{"formula": "Zr3In2", "sg": "R-3m", "xc": "DFT (r2SCAN)", "conventional cell volume (hexagonal axes) [Å³]": 337.2, "number of atoms in the cell": 15}
{"formula": "RaPoI", "sg": "Immm", "xc": "r2SCAN+rVV10", "cell volume V [Å³]": 571.4, "number of formula units Z": 4}
{"formula": "K3GaP2O8", "sg": "C2/m", "xc": "DFT (r2SCAN)", "unit cell volume (28 atoms) [Å³]": 366.8, "volume per atom [Å³]": 13.10}
{"formula": "Hf2ZrTiO8", "sg": "C222", "xc": "DFT (PBE)", "unit cell volume [Å³]": 326.3, "number of formula units Z": 2}
{"formula": "CaZn2O3", "sg": "Immm", "xc": "PBEsol+D3", "unit cell volume [Å³]": 134.6, "number of atoms in the cell": 12, "volume per atom [Å³]": 11.21}
{"formula": "BaPtO3", "sg": "P63/mmc", "xc": "DFT (r2SCAN)", "unit cell volume (10 atoms) [Å³]": 153.1}
{"formula": "V4TiO8", "sg": "C2/m", "xc": "MACE-MPA-0 (machine-learned potential)", "remark": "not the ground state", "conventional cell volume (26 atoms) [Å³]": 296.2}
{"formula": "LuAlO3 (lutetium orthoaluminate)", "sg": "R32", "xc": "DFT (r2SCAN)", "unit-cell volume (hexagonal axes, 30 atoms) [Å³]": 329.1}
{"formula": "Ga5AlN6", "sg": "Cm", "xc": "GFN1-xTB (tight binding)", "cell volume (Z = 2) [Å³]": 308.4}
{"formula": "VPt3", "sg": "P6_3/mmc", "xc": "SevenNet-0 (machine-learned potential)", "unit cell volume (Z = 2) [Å³]": 120.0}
{"formula": "AgHg2BS4", "sg": "Pmn2_1", "xc": "DFT (r2SCAN)", "volume of the conventional unit cell (Z = 2) [Å³]": 333.1, "volume per atom [Å³]": 20.82}
{"formula": "Zr2CrMnCo2", "sg": "Cmcm", "xc": "DFT (PBEsol)", "remark": "doubtful", "conventional cell volume (Z = 4) [Å³]": 330.5}
{"formula": "Ba2EuCaMg2", "sg": "I4/mmm", "xc": "MACE-MPA-0 (machine-learned potential)", "remark": "not the ground state", "volume of the unit cell [Å³]": 1003, "number of atoms in the cell": 24, "volume per atom [Å³]": 41.79}
{"formula": "BaSbI", "sg": "Cmcm", "xc": "r2SCAN+rVV10", "unit cell volume (Z = 4) [Å³]": 488.0, "volume per atom [Å³]": 40.67}
{"formula": "Sc2S2Te", "sg": "P-3m1", "xc": "r2SCAN+D3(BJ)+SOC", "volume of the unit cell (Z = 1) [Å³]": 112.7}
{"formula": "SrScAgTe3", "sg": "P2_1/m", "xc": "DFT (PBEsol)", "unit cell volume (12 atoms) [Å³]": 340.4}
{"formula": "Al3AsSb2", "sg": "P3m1", "xc": "PET-OMAD-S (machine-learned potential)", "cell volume (Z = 2) [Å³]": 323.6}
{"formula": "ZrGeSi2O8", "sg": "Pm", "xc": "DFT (r2SCAN)", "conventional cell volume [Å³]": 112.8, "number of formula units Z": 1}
{"formula": "BiNiO3 (bismuth nickel oxide)", "sg": "P2_1/c", "xc": "DFT (r2SCAN)", "unit-cell volume (20 atoms) [Å³]": 224.8}
{"formula": "Mg2Y4MnCrB2", "sg": "I4/mmm", "xc": "DFT (PBEsol)", "cell volume V [Å³]": 417.6, "number of atoms in the cell": 20, "volume per atom [Å³]": 20.88}
{"formula": "CdAl4P4S", "sg": "R3m", "xc": "r2SCAN+D4", "unit-cell volume (hexagonal axes, Z = 3) [Å³]": 633.2, "volume per atom [Å³]": 21.11}
{"formula": "Ti6InSb", "sg": "Pm-3", "xc": "DFT (PBE)", "unit cell volume (8 atoms) [Å³]": 143.8}
{"formula": "D03-type V3Al", "xc": "DFT (r2SCAN)", "cell volume V [Å³]": 219.1, "number of atoms in the cell": 16}
{"formula": "Ba2YNiPO3", "sg": "P4/nmm", "xc": "DFT (r2SCAN)", "volume of the unit cell (Z = 2) [Å³]": 297.8}
{"formula": "Re5S2Se4Te4", "sg": "P3m1", "xc": "r2SCAN+rVV10", "volume of the conventional unit cell [Å³]": 321.0, "number of atoms in the cell": 15, "volume per atom [Å³]": 21.40}
{"formula": "TaNb", "sg": "Pm-3m", "xc": "vdW-DF-cx", "unit cell volume [Å³]": 35.45, "number of formula units Z": 1}
{"formula": "full-Heusler LuPd2Sn", "xc": "DFT (r2SCAN)", "unit cell volume [Å³]": 297.1, "number of formula units Z": 4}
{"formula": "Au4CuAgSn6", "sg": "P3m1", "xc": "DFT (PBEsol)", "cell volume V (Z = 1) [Å³]": 261.1}
{"formula": "SrMn2Si2", "sg": "Fmmm", "xc": "DFT (PBEsol)", "cell volume (20 atoms) [Å³]": 339.6, "volume per atom [Å³]": 16.98}
{"formula": "Ta5Rh4Co", "sg": "P4/mmm", "xc": "DFT (PBEsol)", "unit-cell volume [Å³]": 150.3, "number of formula units Z": 1, "volume per atom [Å³]": 15.03}
{"formula": "Pr2ZnSn4", "sg": "Pnma", "xc": "DFT (r2SCAN)", "unit cell volume (Z = 4) [Å³]": 745.9}
{"formula": "KLiCdO2", "sg": "C2/m", "xc": "DFT (r2SCAN)", "conventional cell volume [Å³]": 292.4, "number of formula units Z": 4}